Calculations on a Br substitutional on Te in antifluorite K<sub>2</sub>Te with r²SCAN+rVV10 with HSE06 band edges yield a (0/+) thermodynamic transition level above the valence band edge of 2.85 eV and a donor ionization energy (0/+) of 0.14 eV. Calculations on Al vacancy in InAlAs2 [R3m] with r²SCAN+rVV10 with HSE06 band edges (remark: further charges may be stable) yield a (0/+) thermodynamic transition level above the valence band edge of 0.47 eV, a donor ionization energy (0/+) of 0.92 eV, a (3−/0) thermodynamic transition level above the valence band edge of 0.73 eV and a (3−/0) thermodynamic transition level below the conduction band edge of 0.65 eV. With r2SCAN, we obtain for a Co substitutional on Si in glassy Si<sub>36.36</sub>N<sub>18.18</sub>O<sub>45.45</sub> (at.%) (average over sites) (remark: the same calculation in HSE06 failed its lab check in oxides; a learned potential made the glass) a (0/+) thermodynamic transition level above the valence band edge of -0.29 eV, an acceptor ionization energy (−/0) of 0.79 eV and a (2−/−) thermodynamic transition level above the valence band edge of 2.89 eV. Calculations on a Zr substitutional on La in NaLaGa<sub>4</sub>S<sub>8</sub> [Fddd] (Wyck. 8a, frac. coords. 0.12 0.12 0.12) with DD-RSH-CAM yield a (0/+) thermodynamic transition level above the valence band edge of 2.33 eV and a donor ionization energy (0/+) of 1.51 eV. With HSE06, we obtain for a defect pair of a S substitutional on O and a Ti substitutional on Ga in monoclinic Ga<sub>2</sub>O<sub>3</sub> (remark: S_O–Ti_Ga(+5) may not be converged) a (3+/5+) thermodynamic transition level above the valence band edge of 0.97 eV and a (3+/5+) thermodynamic transition level below the conduction band edge of 3.22 eV. With HSE06, we obtain for an interstitial H atom in Li<sub>7</sub>TaO<sub>6</sub> [R3] a (−/+) thermodynamic transition level above the valence band edge of 4.37 eV and a (−/+) thermodynamic transition level below the conduction band edge of 1.73 eV. With DD-RSH-CAM, we obtain for a K substitutional on Ba in BaBi<sub>2</sub>B<sub>4</sub>O<sub>10</sub> [P2<sub>1</sub>/c] (remark: further charges may be stable) an acceptor ionization energy (−/0) of 1.07 eV and a (−/0) thermodynamic transition level below the conduction band edge of 4.81 eV. With DD-RSH-CAM, we obtain for C on As's site in SrLaAsSe [R3m] an acceptor ionization energy (−/0) of 0.85 eV and a (−/0) thermodynamic transition level below the conduction band edge of 0.62 eV. With r²SCAN with HSE06 band edges, we obtain for a B substitutional on Al in wurtzite AlN [P6<sub>3</sub>mc] a (0/+) thermodynamic transition level above the valence band edge of 0.14 eV and a donor ionization energy (0/+) of 5.46 eV. Calculations on a Fe substitutional on Sc in scheelite ScVO<sub>4</sub> with HSE06 (remark: further charges may be stable) yield an acceptor ionization energy (−/0) of 2.44 eV and a (−/0) thermodynamic transition level below the conduction band edge of 1.54 eV. With HSE06, we obtain for N on Se's site in Rb2AgAs3Se6 [P21/c] (site 4e at 0.22 0.11 0.92) an acceptor ionization energy (−/0) of 0.51 eV and a (−/0) thermodynamic transition level below the conduction band edge of 1.63 eV. With HSE06, we obtain for a Mg substitutional on Y in Y<sub>2</sub>(CN<sub>2</sub>)<sub>3</sub> [R-3c] (remark: further charges may be stable) an acceptor ionization energy (−/0) of 0.64 eV and a (−/0) thermodynamic transition level below the conduction band edge of 4.58 eV. Calculations on a F interstitial in Ba<sub>2</sub>Mg<sub>3</sub>F<sub>10</sub> [C2/m] with HSE06 yield a (0/+) thermodynamic transition level above the valence band edge of 1.06 eV, a donor ionization energy (0/+) of 8.43 eV, an acceptor ionization energy (−/0) of 1.77 eV and a (−/0) thermodynamic transition level below the conduction band edge of 7.72 eV. With r²SCAN with HSE06 band edges, we obtain for an In substitutional on Cd in ordered Cd<sub>0.2</sub>Zn<sub>0.8</sub>O [I-4m2] a (0/+) thermodynamic transition level above the valence band edge of 1.86 eV and a donor ionization energy (0/+) of 0.02 eV. Calculations on Eu on Cu's site in Tl3Cu3Ta2S8 [C2] (site 4c at 0.13 0.25 0.68) with r²SCAN+rVV10 with HSE06 band edges yield a (0/+) thermodynamic transition level above the valence band edge of 2.31 eV and a donor ionization energy (0/+) of 0.31 eV. Calculations on a C substitutional on O in monoclinic Sc<sub>2</sub>O<sub>3</sub> (Wyck. 2a, frac. coords. 0 0 0) with r²SCAN with HSE06 band edges (remark: further charges may be stable) yield a (3+/4+) thermodynamic transition level above the valence band edge of 1.89 eV, a (3+/4+) thermodynamic transition level below the conduction band edge of 3.34 eV, a (2+/3+) thermodynamic transition level above the valence band edge of 1.96 eV, a (2+/3+) thermodynamic transition level below the conduction band edge of 3.27 eV, a (+/2+) thermodynamic transition level above the valence band edge of 2.50 eV and a (+/2+) thermodynamic transition level below the conduction band edge of 2.73 eV. Calculations on a Cl substitutional on O in ZnWO<sub>3</sub>F<sub>2</sub> [Cmcm] (8f lattice site located at 0, 0.16, 0.11) with r²SCAN with HSE06 band edges yield a (0/+) thermodynamic transition level above the valence band edge of 3.83 eV and an acceptor ionization energy (−/0) of 4.90 eV. With r²SCAN+rVV10 with HSE06 band edges, we obtain for Se on Mo's site in 3R-MoSeS [R3m] an acceptor ionization energy (−/0) of 0.59 eV, a (−/0) thermodynamic transition level below the conduction band edge of 0.78 eV, a (2−/−) thermodynamic transition level above the valence band edge of 1.10 eV and a (2−/−) thermodynamic transition level below the conduction band edge of 0.27 eV. Calculations on an interstitial H atom in Y<sub>2</sub>O<sub>2</sub>Te [I4/mmm] with DD-RSH-CAM yield a (−/+) thermodynamic transition level above the valence band edge of 0.72 eV and a (−/+) thermodynamic transition level below the conduction band edge of 1.21 eV. Calculations on a Li substitutional on Mg in MgZn<sub>2</sub>Te<sub>3</sub> [Cc] with DD-RSH-CAM yield an acceptor ionization energy (−/0) of 0.08 eV and a (−/0) thermodynamic transition level below the conduction band edge of 3.05 eV. With DD-RSH-CAM, we obtain for Ba on the Sc site in BaSc<sub>2</sub>Si<sub>3</sub>O<sub>10</sub> [P2<sub>1</sub>/m] (remark: further charges may be stable) an acceptor ionization energy (−/0) of 2.31 eV and a (−/0) thermodynamic transition level below the conduction band edge of 6.47 eV. With r²SCAN with HSE06 band edges, we obtain for Cr on Ca's site in Ca2Ge [Fm-3m] a (+/2+) thermodynamic transition level above the valence band edge of 0.14 eV, a (+/2+) thermodynamic transition level below the conduction band edge of 0.89 eV, a (0/+) thermodynamic transition level above the valence band edge of 0.42 eV, a donor ionization energy (0/+) of 0.61 eV, an acceptor ionization energy (−/0) of 0.70 eV and a (−/0) thermodynamic transition level below the conduction band edge of 0.33 eV. With HSE06, we obtain for S on the Zn site in ordered Mg<sub>0.5</sub>Zn<sub>0.5</sub>S [P-4m2] (remark: further charges may be stable) a (+/2+) thermodynamic transition level above the valence band edge of 0.48 eV, a (+/2+) thermodynamic transition level below the conduction band edge of 3.32 eV, a (0/+) thermodynamic transition level above the valence band edge of 0.79 eV, a donor ionization energy (0/+) of 3.02 eV, a (2−/0) thermodynamic transition level above the valence band edge of 2.23 eV and a (2−/0) thermodynamic transition level below the conduction band edge of 1.57 eV. With HSE06, we obtain for Ag on the In site in Ag<sub>2</sub>In<sub>2</sub>SeS<sub>3</sub> [C2] a (2−/−) thermodynamic transition level above the valence band edge of 0.90 eV and a (2−/−) thermodynamic transition level below the conduction band edge of 0.44 eV.